Simulation summary

[r2SCAN+U] MoCuO4 (No. 13): electric field gradient Vzz at Cu = 23.0 ×10²¹ V/m², Cu-site field-gradient asymmetry parameter = 0.13, size of the Cu NMR quadrupolar coupling CQ = 122 MHz, highest NQR transition frequency for Cu = 61.3 MHz, electric field gradient Vzz at Mo = 12.6 ×10²¹ V/m², Mo-site field-gradient asymmetry parameter = 0.71